TiTaC<sub>2</sub> [P4/mmm] by GGA-PBE => volume of the unit cell 43.01 Å³, number of formula units Z 1
FeCu<sub>3</sub> [P4/mmm] by TM => unit-cell volume 46.18 Å³, number of formula units Z 1